{"formula": "Co₂IrPtAl₁₂", "sg": "Pm, No. 6", "xc": "PBEsol+DMFT", "Sommerfeld constant [mJ/(mol K²)]": 39.02}
{"formula": "CaCuO2", "sg": "P4/mmm", "xc": "PBEsol+DMFT", "Sommerfeld constant [mJ/(mol K²)]": 3.716}
{"formula": "TaNb2Co9", "sg": "R-3m", "case": "(0001) surface, 12.3 Å film", "xc": "PBEsol+DMFT", "Sommerfeld constant [mJ/(mol K²)]": 73.61}
{"formula": "TaVSn₂", "sg": "I4mm, No. 107", "xc": "PBEsol+DMFT", "Sommerfeld constant [mJ/(mol K²)]": 10.476}